DFT results

1. sillenite-type Bi12TiO20, N on the O site (N_{O}), Wyckoff 8c, x = 0.19, y = 0.19, z = 0.19: r2SCAN with HSE06 band edges emission width at 300 K (electron capture at charge 0) 0.58 eV
2. monoclinic MgTeO4 (P2/c), interstitial Mg (Mg_{i}), in equilibrium with the host's decomposition products: r2SCAN with HSE06 band edges (remark: further charges may be stable) formation energy with Fermi level in mid gap 2.21 eV
3. corundum-type In2O3: HSE06 hybrid DFT calculated band gap 2.74 eV [measured: band gap 3.0 eV (corundum type, approximate)]
4. Ba(AsF6)2 (P1), interstitial As, in the growth that favours it most: r2SCAN+rVV10 with HSE06 band edges (remark: further charges may be stable) formation energy with Fermi level at valence band top (charge +3) -7.53 eV, formation energy with Fermi level at valence band top (charge +2) -4.11 eV, formation energy with Fermi level at valence band top (charge +1) -2.50 eV
5. Ca2Mn12P7 (P-6): r2SCAN meta-GGA plasma frequency 1.11 eV, rms Fermi velocity 1.19 ×10⁵ m/s, resistivity times mean free path 53.3 ×10⁻¹⁶ Ω m², lowest plasma frequency 1.04 eV, highest plasma frequency 1.23 eV, resistivity times mean free path along best axis 46.3 ×10⁻¹⁶ Ω m²
6. monoclinic Sn3O4 (P21/c), interstitial H atom (H_{i}), under the most favorable growth conditions for the defect: r2SCAN+rVV10 with HSE06 band edges formation energy with Fermi level at valence band top (charge +1) -0.33 eV, formation energy with Fermi level at valence band top (charge -1) 3.69 eV
7. rhombohedral BiInSe3 (R3m), F on the Se site (F_{Se}), Wyckoff position 3a (0, 0, 0.82): r2SCAN+rVV10 with HSE06 band edges transition level above valence band (+1/0) 1.22 eV, transition level below conduction band (+1/0) 0.00 eV
8. zinc blende BAs, O on the As site (O_{As}): r2SCAN with HSE06 band edges relaxation energy (hole capture at charge -1) 0.14 eV, mean phonon energy (hole capture at charge -1) 54 meV, lower bound on the Huang Rhys factor (hole capture at charge -1) 2.7, emission width at 300 K (hole capture at charge -1) 0.23 eV
9. trigonal ordered Ge0.5Si0.5 (P-3m1): r2SCAN shifted to the HSE06 gap calculated onset above band gap 0.51 eV, onset of direct absorption at 10 per μm 2.68 eV, direct absorption at 589 nm 2.4 per μm, efficiency of an ideal solar cell 0.5 μm thick by direct absorption 16.8 %
10. RbGaCr2O8 (C2/m), interstitial O, in equilibrium with the phases into which the crystal would decompose: r2SCAN with HSE06 band edges (remark: further charges may be stable) formation energy with Fermi level in mid gap 2.46 eV
11. orthorhombic SrCu2SnSe4 (I222): r2SCAN+rVV10 electron density of states mass 0.44 m_e, effective density of conduction states at 300 K 7.4e+18 per cm³, distance to the next conduction band 1.44 eV, hole mass 0.47 m_e, hole density of states mass 0.50 m_e, effective density of valence states at 300 K 8.8e+18 per cm³
12. monoclinic C16H14CdN2O6 (C2/c): r2SCAN+rVV10 electrons per atom (filled shells, C 2p) 2.7, band centre from the valence band top (filled shells, C 2p) -4.93 eV, electrons per atom (filled shells, O 2p) 4.9, band centre from the valence band top (filled shells, O 2p) -3.26 eV
13. orthorhombic La2Cu2Ga (Immm): r2SCAN meta-GGA field gradient Vzz (La) 7.75 ×10²¹ V/m², field gradient's asymmetry (La) 0.26, quadrupole coupling size (La) 38.6 MHz, highest NQR line (La) 8.21 MHz, field gradient Vzz (Cu) 5.08 ×10²¹ V/m², field gradient's asymmetry (Cu) 0.07
14. cubic K6PbI8 (Fm-3m): r2SCAN+rVV10 band centre from the valence band top (filled shells, I 5p) -0.98 eV
15. orthorhombic BaAmO3 (Imma): r2SCAN meta-GGA energy above hull 0.0 meV/atom, cohesive energy 5.65 eV/atom, density 8.53 g/cm³, formation energy with spin-orbit coupling -3.162 eV/atom [measured: BaAmO3 (Pm-3m): formation enthalpy -1544.6 kJ/mol (298.15 K)]
16. BeGe2P2 (Pnna): r2SCAN+rVV10 energy of formation -0.20 eV per atom